DFT results

formula & symmetry & functional & unit cell volume (Z = 4) [Å³] & volume per atom [Å³] \\
\hline
AgZrCl7 & C2/m, no. 12 & r2SCAN+rVV10 & 933.8 & 25.94 \\